DFT results

With r2SCAN+rVV10, we obtain for K3Tl3As2 (space group P-62m) a net moment of 0.00 μB per atom.

With r2SCAN+D3, we obtain for BiO2 (space group C2/c) a net moment of 0.00 μB per atom.

With r2SCAN+rVV10, we obtain for GePBr (space group P3m1) a net moment of 0.00 μB per atom.

Calculations on V2WTiO8 (space group Pm) with PBEsol yield a net moment of 0.27 μB per atom.

Calculations on SrTl4 (space group I4/mmm) with r²SCAN yield a net moment of 0.00 μB per atom.

Calculations on KWO2N (space group Pbcm) with r2SCAN+rVV10 yield a net moment of 0.00 μB per atom.

Calculations on Sr2NiH5 (space group Pmn21) with r²SCAN yield a net moment of 0.00 μB per atom.

With r²SCAN, we obtain for Hg4FeSe5 (space group Imm2) a net moment of 0.00 μB per atom.

With r²SCAN, we obtain for KLaTc2O6 (space group P63/mmc) a net moment of 0.00 μB per atom.

Calculations on CoNi3Al4 (space group Im-3m) with PBEsol yield a net moment of 0.09 μB per atom.

Calculations on YNiSi2 (space group Cmcm) with r²SCAN yield a net moment of 0.00 μB per atom.

Calculations on Fe4(OH)F7 (space group P1) with r2SCAN+U yield a net moment of 0.00 μB per atom.

Calculations on (N4H4)(Cl2)2 (space group P-1) with r2SCAN+rVV10 yield a net moment of 0.00 μB per atom.

Calculations on Er5Sc11O24 (space group P-1) with PBEsol (remark: 4f moments left out) yield a net moment of 0.00 μB per atom.

Calculations on AgCuZnCl4 (space group Cmcm) with r²SCAN yield a net moment of 0.00 μB per atom.

Calculations on half-Heusler HfIrAs (space group F-43m) with PBE yield a net moment of 0.00 μB per atom.